r²SCAN gives RbK7Mn2O6 (C2/m, No. 12) a net magnetisation of 0.00 μB per formula unit. r²SCAN+U predicts that Pb2WO5 (C2/m) has a total spin moment of 0.00 μB/formula unit. r²SCAN gives Mn2SiO4 (Fddd, No. 70) a net moment of 0.00 μB/formula unit. r²SCAN predicts that PdPtSbO6 (C2/c, No. 15) has a total spin moment of 0.00 μB per formula unit. LDA gives LaMnBiO6 (P312, No. 149) (remark: not the ground state) a total magnetic moment of 3.00 μB per formula unit. r²SCAN+rVV10 predicts that Cd4ZnS5 (I-4m2, No. 119) has a net magnetic moment per f.u. of 0.00 μB. r²SCAN predicts that fluorite EuF2 has a total magnetic moment per formula unit of 7.00 μB. r²SCAN+U+rVV10 gives K5MnZrNbO5F6 (P-421m, No. 113) a magnetic moment of 0.00 μB per formula unit. r²SCAN+U gives RbMnHP3O10 (C2, No. 5) a magnetic moment of 4.0 μB per formula unit. GGA-PBE gives Cr4SiB4 (Immm, No. 71) a total magnetic moment of 0.00 μB/formula unit. r²SCAN gives BaAlSiH (P3m1, No. 156) a magnetic moment of 0.00 μB per formula unit. r²SCAN predicts that Sm2Pd5Cu5 (Cmmm, No. 65) (remark: 4f moments left out) has a total spin moment per formula unit of 0.00 μB.